Simulation summary

Tb2Tc3Ga (space group P63/mmc), (0001) surface / RPBE / adsorption energy of whole N2 in RPBE -0.88 eV
Sc₃SiTe₂ (space group No. 12), (131) slab / RPBE / adsorption energy of whole N2 in RPBE -0.22 eV